At the r²SCAN+SOC level, holes in Ag2BaGeSe4 (space group I222, orthorhombic) (remark: The undoped crystal's own electrons and holes change the coefficient by 10 μV/K or more up to 10¹⁸ per cm³ at 600 K and up to 10¹⁹ at 900 K, and the second set's often at heavier doping and lower temperature too. Those values hang on the gap, and on giving electrons and holes the same relaxation time. r2SCAN usually makes a gap too narrow. HSE06 gives these bands a gap of 0.93 eV) shows a Seebeck coefficient at 300 K (doping 1e+18 per cm³) of 372 μV/K, a Seebeck coefficient at 300 K (doping 1e+19 per cm³) of 185 μV/K and a Seebeck coefficient at 300 K (doping 1e+20 per cm³) of 56 μV/K.
At the r2SCAN level, Sc3TaO7 (space group C2221) shows an energy above hull of 95 meV/atom, a cohesive energy of 7.19 eV/atom, a density of 5.55 g/cm³ and a formation energy with spin-orbit coupling of -3.557 eV/atom.
At the HSE06 level, F on C's site next to P on C's site in 4H-SiC (space group P63mc) (remark: F_C–P_C(+4) may not be converged) shows a metastable transition level above valence band (+4/+3) of 0.53 eV and a metastable transition level below conduction band (+4/+3) of 2.61 eV.
According to r2SCAN, K2LiRh3F12 (potassium lithium rhodium fluoride) (space group R-3m, rhombohedral) has an electron mass (in the ab plane) of 6.0 m_e.
According to r2SCAN, Sr4Bi3 intermetallic (space group I-43d, cubic) has a resistivity rise at 300 K of 0.34 % per K, a resistivity at 77 K of 40 μΩ cm, a resistivity of 8nm wire along best of three axes at 300 K of 240 μΩ cm, a current weighted mean free path at 300 K of 4.2 nm, a Drude lifetime at 300 K of 8.8 fs and an electronic thermal conductivity by Wiedemann Franz at 300 K of 4.2 W/(m K).
At the r2SCAN level, ordered Mg6ZnIn1.5Ga0.5 (space group P-6, hexagonal) (+2% biaxial strain in the (10-10) plane) shows a theoretical band gap of 0.0 eV.
At the r²SCAN+rVV10 level, C6H3FeN2O5 (space group C2/c) shows an energy above hull of 195 meV/atom, a cohesive energy of 5.44 eV/atom and a density of 2.33 g/cm³.
According to r2SCAN, Pt2B (space group P63/mmc) has a density of 17.4 g/cm³.
At the r2SCAN level, Lu6RuO12 (lutetium ruthenium oxide) (space group R-3, rhombohedral) (at 600 K) (remark: metallic, and in good metals electrons carry most of the heat; the lattice part leaves out scattering by electrons, so may be too high) shows a lattice thermal conductivity (a) of 1.6 W/(m K), a lattice thermal conductivity (b) of 1.6 W/(m K) and a lattice thermal conductivity (c) of 1.8 W/(m K).
At the HSE06 level, C22H13BrO3 (space group P-1, triclinic) shows a theoretical band gap of 2.5 eV.
According to r²SCAN+SOC, Cs2FeCrS4 (cesium iron chromium sulfide) (space group Fddd, orthorhombic) has a magnetic anisotropy constant of 0.013 MJ/m³ and a magnetic anisotropy energy of 0.0092 meV per magnetic atom.
At the r²SCAN+U+rVV10 level, FeF3 (space group C2/m) shows a hole density of states mass of 19 m_e, an effective density of valence states at 300 K of 2.1e+21 per cm³ and a distance to the next valence band of its spin of 0.01 eV.